At the PBEsol level, BaSrTe2 [P4/mmm] (at 1 GPa) shows a lowest optical phonon frequency at Γ (imaginary shown as negative) of 42.28 1/cm, a mean high-frequency relative permittivity of 6.410, a κl,avg (300 K) of 6.934 W m-1 K-1, an in-plane (⊥ c) lattice thermal conductivity at 300 K of 7.261 W m-1 K-1, a lattice thermal conductivity κL along c at 300 K of 6.280 W m-1 K-1 and a lattice thermal conductivity (κxx + κyy + κzz)/3 at 300 K with one isotope per element of 7.080 W m-1 K-1.

According to PBEsol, SrCaO2 [No. 166] has a lowest optical phonon frequency at Γ (imaginary shown as negative) of 138.4 1/cm, a mean high-frequency relative permittivity of 3.894, a κl,avg (300 K) of 7.752 W m-1 K-1, an in-plane (⊥ c) lattice thermal conductivity at 300 K of 7.878 W m-1 K-1, a lattice thermal conductivity κL along c at 300 K of 7.499 W m-1 K-1 and a lattice thermal conductivity (κxx + κyy + κzz)/3 at 300 K with one isotope per element of 7.800 W m-1 K-1.

According to r2SCAN, AlGa3NAs3 [Pm] has a lowest optical phonon frequency at Γ (imaginary shown as negative) of 69.60 1/cm.

At the EAM (force field) level, Pt4CoCu5 [C2/m] shows a lowest optical phonon frequency at Γ (imaginary shown as negative) of 55.36 1/cm.

At the PBEsol level, In5As4Sb [No. 160] (lattice parameters set to In5P4Sb values) shows a lowest optical phonon frequency at Γ (imaginary shown as negative) of 20.40 1/cm.

At the PBEsol level, InAlPSb [No. 11] shows a lowest optical phonon frequency at Γ (imaginary shown as negative) of 19.24 1/cm.

At the PET-OMAD-S (machine-learned potential) level, ZrCuGaAl [No. 47] shows a lowest optical phonon frequency at Γ (imaginary shown as negative) of 83.09 1/cm.

At the r²SCAN+D3(BJ) level, bromine trifluoride (BrF3) [No. 36] shows a lowest optical phonon frequency at Γ (imaginary shown as negative) of 69.34 1/cm.

At the PBEsol level, CuAlSTe [No. 9] ((001) in-plane biaxial strain of +3%, no out-of-plane cell relaxation) shows a lowest optical phonon frequency at Γ (imaginary shown as negative) of 69.88 1/cm.

According to HSE06, Ba2CdTe2F2 [No. 115] (lattice parameters set to Ba2ZnTe2F2 values) has a lowest optical phonon frequency at Γ (imaginary shown as negative) of 51.70 1/cm.

According to r2SCAN, YAl3O6 [No. 146] (under uniaxial strain of +0.75% in the [0001] direction) has a lowest optical phonon frequency at Γ (imaginary shown as negative) of 166.2 1/cm, a mean high-frequency relative permittivity of 3.477, a long-wavelength refractive index n∞ averaged over polarisation directions of 1.865 and a birefringence (ne − no) of -0.035.

According to PBEsol, Ga3B2As4Sb [No. 44] has a lowest optical phonon frequency at Γ (imaginary shown as negative) of 45.83 1/cm.

At the MACE-MPA-0 (machine-learned potential) level, Sr2Fe2OS2H2 [No. 139] (lattice parameters set to Sr2Fe2OS2F2 values) shows a lowest optical phonon frequency at Γ (imaginary shown as negative) of 70.88 1/cm.

At the r2SCAN level, In4NAs3 [No. 156] (at a pressure of 3 GPa) shows a lowest optical phonon frequency at Γ (imaginary shown as negative) of 30.45 1/cm.

At the rVV10 level, TiWS2Te2 [No. 187] (under uniaxial strain of +2% in the [11-20] direction) shows a lowest optical phonon frequency at Γ (imaginary shown as negative) of 29.59 1/cm.

According to PBEsol, ZnWO4 [P2/c] has a lowest optical phonon frequency at Γ (imaginary shown as negative) of 87.32 1/cm, a mean high-frequency relative permittivity of 5.429 and a long-wavelength refractive index n∞ averaged over polarisation directions of 2.330. Experimentally, ZnWO4 (P2/c) has a refractive index of 2.2.